Calculated properties

Formula & Symmetry & Functional & Remark & Magnetic moment per formula unit [μB] \\
\hline
Fe2CoPt3 & P2/m & r2SCAN+rVV10 & another spin order may be lower & 9.70 \\
EuPdIn2 & Cmcm & r2SCAN & - & 7.10 \\
Ti$_3$CrO & Pm$\bar{3}$m & r2SCAN & - & 2.18 \\
GaPb$_2$Sb & I$\bar{4}$2d & r2SCAN+rVV10 & - & 0.00 \\
TlMn2Cl6 & P-31m & r2SCAN+U+rVV10 & - & 0.00 \\
Zr$_4$Co$_2$In$_3$Sn$_2$ & Pbam & r2SCAN & - & 0.00 \\
TiCd5 & Cmmm & r2SCAN & - & 0.00 \\
Sc$_8$B$_8$N$_3$Cl & P3m1 & r2SCAN & the magnetic order is undecided & 0.42 \\
Th2Si3Te & Ama2 & r2SCAN+rVV10 & - & 0.00 \\
Cs$_2$NiBr$_5$ & P4/mmm & HSE06 & - & 0.00 \\
Al2V2O7 & C2/c & r2SCAN & - & 2.00 \\
Ta$_2$GeC & P6$_3$/mmc & PBE & - & 0.00 \\